* Pd5Au4 (C2/m): PET-OMAD-S (machine-learned potential) cell volume (18 atoms) 279.9 Å³
* Rb4AuI2Cl (P2/m): PBEsol+D3 cell volume 339.0 Å³, number of formula units Z 1
* IrAl (R-3m): PBE+rVV10L cell volume (hexagonal axes) 85.60 Å³, number of formula units Z 3, volume per atom 14.27 Å³
* Ca4MnO5 (I4/m): r2SCAN+U cell volume 263.8 Å³, number of formula units Z 2, volume per atom 13.19 Å³
* K4AgCl5 (Immm): PW91 cell volume 585.8 Å³, number of formula units Z 2, volume per atom 29.29 Å³
* zinc blende cobalt mononitride: rSCAN cell volume (8 atoms) 75.33 Å³
* K2LiGaN2 (Ibam): r2SCAN cell volume (24 atoms) 358.1 Å³, volume per atom 14.92 Å³
* CuAu-ordered Ga₂AsSb (P-4m2): SCAN cell volume (4 atoms) 102.2 Å³